Crystal, Symmetry, Functional, Remark, Result
RuAgCo, P3m1, r2SCAN, another spin order may be lower, total magnetic moment 1.78 μB/formula unit
Bi2NdO4Br, "P4/mmm, no. 123", HSE06+D3(BJ), other calculations of this phase find no net moment, magnetic moment 3.00 μB per formula unit
Sn3CaAs4, "Pm-3m, no. 221", r²SCAN+rVV10, -, magnetic moment 0.00 μB per formula unit
Ag3As2, "C2/m, no. 12", r²SCAN+rVV10, -, total spin moment per formula unit 0.00 μB
Zr7Ge(P2O7)8, P-1, PBE0, -, net moment 0.00 μB/formula unit
LaFeSi2, Cmcm, r2SCAN, -, magnetic moment 0.00 μB per formula unit
SnCdLi2S4, "I-4, no. 82", HSEsol, -, magnetic moment 0.00 μB per formula unit
CrBi2S4, "C2/m, no. 12", r²SCAN+rVV10, -, total spin moment 0.00 μB per formula unit